TiNbSi2P2 in P4mm; DFT (r2SCAN); permittivity at 633 nm (ε1) 19; permittivity at 633 nm (ε2) 15
ordered IrGa0.5Al0.5 in P4/mmm; DFT (r2SCAN); permittivity at 633 nm (ε1) 2.9; permittivity at 633 nm (ε2) 16
Al2Cu3Mg in P4/mmm; DFT (r2SCAN); permittivity at 633 nm (ε1) -15; permittivity at 633 nm (ε2) 33
cubic antiperovskite ZnNi3N; DFT (r2SCAN); permittivity at 633 nm (ε1) 1.3; permittivity at 633 nm (ε2) 13
Al3Au2Y in P6/mmm; DFT (r2SCAN); permittivity at 633 nm (ε1) -3.5; permittivity at 633 nm (ε2) 20
In2AuLa in Cmcm; DFT (r2SCAN); permittivity at 633 nm (ε1) -1.3; permittivity at 633 nm (ε2) 27
SnFe3Ge2 in P6/mmm; DFT (r2SCAN); permittivity at 633 nm (ε1) 0.25; permittivity at 633 nm (ε2) 19
In3Ir2 in P-3m1; DFT (r2SCAN); permittivity at 633 nm (ε1) -1.9; permittivity at 633 nm (ε2) 11
TiPtZnAl in F-43m; DFT (r2SCAN); permittivity at 633 nm (ε1) 2.4; permittivity at 633 nm (ε2) 20
Ag2CuMg in Fm-3m; DFT (r2SCAN); permittivity at 633 nm (ε1) -17; permittivity at 633 nm (ε2) 1.5
Zn2Cu5Ni2 in Cm; DFT (r2SCAN); permittivity at 633 nm (ε1) -11; permittivity at 633 nm (ε2) 17
Mo2Sc5C7 in Cmmm; DFT (r2SCAN); permittivity at 633 nm (ε1) 9.6; permittivity at 633 nm (ε2) 14
Ni9Zr2Y in P4/mmm; DFT (r2SCAN); permittivity at 633 nm (ε1) 10; permittivity at 633 nm (ε2) 46
ZrScY2O in P4/mmm; DFT (r2SCAN); permittivity at 633 nm (ε1) -1.4; permittivity at 633 nm (ε2) 15
ZnPd2Ba2 in Immm; DFT (r2SCAN); permittivity at 633 nm (ε1) -0.88; permittivity at 633 nm (ε2) 11
InHF in C2/m; r2SCAN+rVV10; permittivity at 633 nm (ε1) 2.5; permittivity at 633 nm (ε2) 4.2
Ga4Ir4Sr3 in I-43m; DFT (r2SCAN); permittivity at 633 nm (ε1) -1.7; permittivity at 633 nm (ε2) 10
BaMg2Ag2 in I4/mmm; DFT (r2SCAN); permittivity at 633 nm (ε1) -13; permittivity at 633 nm (ε2) 10
MgCu4Sn-type Ni4MgGd; DFT (r2SCAN); permittivity at 633 nm (ε1) -9.6; permittivity at 633 nm (ε2) 17
Pd5RhSc6 in Cmmm; DFT (r2SCAN); permittivity at 633 nm (ε1) -4.6; permittivity at 633 nm (ε2) 6.5
Au2Rh2Y5 in Cmce; DFT (r2SCAN); permittivity at 633 nm (ε1) -3.3; permittivity at 633 nm (ε2) 18
Rh3Te2 in P21/m; DFT (r2SCAN); permittivity at 633 nm (ε1) -1.5; permittivity at 633 nm (ε2) 26
SnIn9Ca2 in P4/mmm; DFT (r2SCAN); permittivity at 633 nm (ε1) -32; permittivity at 633 nm (ε2) 17
Ga2Cu2Ba in C2/c; DFT (r2SCAN); permittivity at 633 nm (ε1) -2.3; permittivity at 633 nm (ε2) 17